Within r2SCAN meta-GGA, ZrTi2Co (Cmcm) is found to have an average net Bader charge per Zr atom of 0.88 e, an average net Bader charge per Ti atom of 0.73 e and an average net Bader charge per Co atom of -2.34 e.
Cu 2p in orthorhombic CuGeO3 (reference: copper, in space group 225) was studied in r2SCAN meta-GGA (remark: Divalent Cu's line probably comes out about 2 eV too low, so even the shift's sign may be wrong), where its initial-state contribution to the binding energy shift equals -0.83 eV.
Within r2SCAN+rVV10 and r2SCAN, Ba2CdAs2 (Cmc21) is found to have a frequency of the most intense IR-active phonon of 135 1/cm, an infrared intensity IIR of the strongest IR-active phonon of 293 km/mol, a combined IR intensity of all vibrational modes of 1208 km/mol and a highest longitudinal-optic (LO) polar mode frequency of 191 1/cm.
InGa3As2Sb2 (Amm2) (at 4 GPa) was studied in HSE06 hybrid DFT, where its calculated band gap equals 0.42 eV.